Calculated properties

Ba$_{3}$Mg$_{4}$Ga$_{4}$ in Immm; DFT (r2SCAN); log moment slope with log volume: 0.27; hydrostatic bulk modulus: 32.6 GPa
Hf$_{2}$NiSb in P2$_{1}$/m; DFT (r2SCAN); log moment slope with log volume: 7.83; hydrostatic bulk modulus: 134 GPa
Ba3InP in C2/m; r²SCAN+rVV10; log moment slope with log volume: 0.97; hydrostatic bulk modulus: 14.5 GPa
Y$_{2}$Co$_{2}$Ga$_{3}$ in C2/m; DFT (r2SCAN); log moment slope with log volume: 5.59; hydrostatic bulk modulus: 87.4 GPa
ZrVSb in I4/mmm; DFT (r2SCAN); log moment slope with log volume: 2.89; hydrostatic bulk modulus: 115 GPa
A15 Cr$_{3}$Ge; DFT (r2SCAN); log moment slope with log volume: 3.66; hydrostatic bulk modulus: 69.6 GPa
SrMn$_{2}$Si$_{2}$ in I4/mmm; DFT (r2SCAN); log moment slope with log volume: 0.59; hydrostatic bulk modulus: 67.5 GPa
EuCd$_{2}$Sb$_{2}$ in P-3m1; r²SCAN+rVV10; log moment slope with log volume: 0.00; hydrostatic bulk modulus: 45.6 GPa
Y$_{3}$AlO in Cmcm; DFT (r2SCAN); log moment slope with log volume: 0.96; hydrostatic bulk modulus: 81.1 GPa
La$_{6}$FeAs$_{2}$ in P-62m; r²SCAN+rVV10; log moment slope with log volume: 1.87; hydrostatic bulk modulus: 49.8 GPa
Ti5Co6Pd in Cmmm; DFT (r2SCAN); log moment slope with log volume: 1.63; hydrostatic bulk modulus: 167 GPa
ZrMn$_{2}$Al$_{5}$ in I4/mmm; DFT (r2SCAN); log moment slope with log volume: 1.56; hydrostatic bulk modulus: 99.7 GPa
Y$_{3}$Co$_{2}$Pt in P4/mmm; DFT (r2SCAN); log moment slope with log volume: 1.26; hydrostatic bulk modulus: 89.2 GPa
VNiP in Pnma; DFT (r2SCAN); log moment slope with log volume: 4.11; hydrostatic bulk modulus: 181 GPa
VRu$_{4}$Ge$_{3}$ in I4/mmm; DFT (r2SCAN); log moment slope with log volume: 1.72; hydrostatic bulk modulus: 242 GPa
V$_{10}$Ge$_{6}$N in P-31m; DFT (r2SCAN); log moment slope with log volume: 8.04; hydrostatic bulk modulus: 121 GPa